DFT results

[r2SCAN+rVV10] SrSnSe2 (Cm): average QTAIM charge of Sr = 1.51 e, average QTAIM charge of Sn = 0.86 e, average QTAIM charge of Se = -1.19 e
[r²SCAN] Rb5AuF8 (I-4): energy above the hull (EAH) = 44 meV/atom, cohesive energy per atom = 3.45 eV atom⁻¹, calculated density = 4.51 g/cm^3, SOC-corrected formation energy = -2.442 eV atom⁻¹
[TM] Mo4Al3 (P6/mmm, #191): average volume per atom = 14.8 Å^3/atom
[r2SCAN+rVV10] Ga2Te2S (Cc, #9), at a temperature of 600 K: phonon frequency below which 50% of the heat is carried for a grain size of 100 nm = 31 cm⁻¹, phonon frequency below which 90% of the heat is carried for a grain size of 100 nm = 91 cm⁻¹
[r²SCAN] MnRh2Te2Se2 (C2/m, #12): Te 5p PDOS per atom integrated over occupied states = 4.1, normalized first moment of the occupied Te 5p projected density of states about E_F = -3.87 eV, Se 4p PDOS per atom integrated over occupied states = 4.6, normalized first moment of the occupied Se 4p projected density of states about E_F = -3.84 eV
[r²SCAN] K3LaNd2O6 (C2/m, #12): average volume per atom = 18.0 Å^3/atom
[rVV10] HfTiSe3S (C2, #5): formation enthalpy = -1.26 eV atom⁻¹
[r²SCAN] ZnTaO3 (P-1, #2): average volume per atom = 13.7 Å^3/atom
[r²SCAN] LaZnC (C2/m, #12): bulk modulus B_0 = 65 GPa
[r2SCAN+rVV10] KBaGaTe3 (Cmcm, #63): formation enthalpy = -1.19 eV atom⁻¹
[HSE06] FeNi6 (R-3, #148), (10-11) surface plane, 8.2 Å slab: calculated band gap = 0.00 eV
[r2SCAN+rVV10 shifted to the HSE06 gap] Sb2Te3 (C2/m): refractive index n_b at 589 nm = 5.36, refractive index n at 30° from [100] (λ = 589 nm) = 3.38, RI at 589 nm (35° from the c axis) = 6.55 [experimental value: Sb2Te3 (trigonal, R-3m): refractive index 9]
[r2SCAN+rVV10 with HSE06 band edges] ThNiSn (110)/GaAs (110): ΔE_v (film relative to the substrate) = 0.305 eV, ΔE_c (film relative to the substrate) = -0.769 eV
[r2SCAN+rVV10 shifted to the HSE06 gap] KNa2Sn2Br7 (Imm2, #44): calculated energy difference ΔE (absorption onset minus band gap) = 0.00 eV, absorption threshold for vertical transitions at α = 10 μm⁻¹ = 2.29 eV, α at 589 nm (direct transitions only) = 7.0 per μm, ideal solar cell efficiency η (thickness L = 0.5 μm, direct absorption) = 31.6 %
[r²SCAN] χ-WCo3, dilute Cr solute (remark: it replaces W; with a chemical potential of 0.0 eV for the replaced atom): ΔH_sol (elemental solute reference) = 0.69 eV
[HSE06 + spin-orbit coupling] SrO (Pm-3m), holes: maximum S²σ/τ at 300 K = 30 ×10¹⁰ W/(m K² s), maximum S²σ/τ at 600 K = 83 ×10¹⁰ W/(m K² s), maximum S²σ/τ at 900 K = 120 ×10¹⁰ W/(m K² s)
[revTPSS] ω-tantalum metal: calculated band gap = 0.00 eV [experimental value: Ta (phase not stated): band gap 0 eV (a metal, no gap)]
[r²SCAN] BaCu2Au9 (I4_1/amd, #141): N(E_F) with SOC = 0.29 per eV per atom
[r²SCAN] Sc2Cu2Si3 (Cmcm, #63): density of states at the Fermi level = 0.26 per eV per atom
[r²SCAN] wurtzite beryllium sulphide (P6_3mc, #186): first-neighbor distance r(Be–S) = 2.11 angstrom
[r²SCAN] TaNi2Ga (P4/mmm, #123): resistivity–mean free path product in the basal plane = 6.105 10⁻¹⁶ Ω m², c-axis resistivity scaling figure of merit (ρ_0λ) = 11.88 10⁻¹⁶ Ω m²
[r²SCAN] MgNi4Sn (F-43m, #216): elastic shear modulus = 50.1 GPa, Young modulus = 136 GPa, Poisson's ratio = 0.35, calculated density = 7.98 g/cm^3, bulk modulus (K) = 153 GPa, Ranganathan–Ostoja-Starzewski anisotropy index = 0.13
[r²SCAN] PrTiGe (P4/nmm, #129): Pr 5d PDOS per atom integrated over occupied states = 2.2, normalized first moment of the occupied Pr 5d projected density of states about E_F = -1.56 eV, Ti 3d PDOS per atom integrated over occupied states = 2.8, normalized first moment of the occupied Ti 3d projected density of states about E_F = -1.20 eV, Ge 4s PDOS per atom integrated over occupied states = 1.4, normalized first moment of the occupied Ge 4s projected density of states about E_F = -8.32 eV
[r²SCAN] Zr6MoSb2 (P-62m, #189) (remark: metallic, and in good metals electrons carry most of the heat): Pugh's ductility index (B/G) = 2.31, longitudinal wave velocity = 4.95 km/s, transverse wave speed c_T = 2.59 km/s, average sound velocity = 2.90 km/s, θ_D = 308 K, glass limit of κ_lat = 0.72 W m⁻¹ K⁻¹